Simulation summary

MgTiIrAl [F-43m]
functional: r2SCAN with HSE06 band edges
p-type Fermi-level pinning energy relative to the valence band maximum: 0.30 eV
n-type pinning energy below the conduction band minimum: 1.09 eV

CsErCdTe3 [Cmcm]
functional: r2SCAN+rVV10 with HSE06 band edges
p-type Fermi-level pinning energy relative to the valence band maximum: -0.33 eV
n-type pinning energy below the conduction band minimum: 0.46 eV